Calculations on rock-salt BaO (Fm-3m) (+2.4% biaxial strain in the (001) plane, other dimensions held) with HSE06+BSE yield a refractive index at 589 nm including excitonic effects of 2.165. Experimentally, unstrained BaO (Fm-3m) has a refractive index of 1.98 (at 589.3 nm, 293 K). With HSE06+BSE, we obtain for Ba2ZrSnO6 (Fm-3m) a refractive index at 589 nm including excitonic effects of 2.156. Calculations on alpha-PbO2-type tin(IV) oxide with HSE06+BSE yield a refractive index at 589 nm including excitonic effects of 2.104. As measured, SnO2 (P42/mnm) has a refractive index of 2 (mean index). Calculations on RbTaO3 (Pm-3m) with HSE06+BSE yield a refractive index at 589 nm including excitonic effects of 2.436.